DFT results

When the (110) surface of Ru2Si [Fm-3m] is calculated with r²SCAN, the WF is 4.88 eV.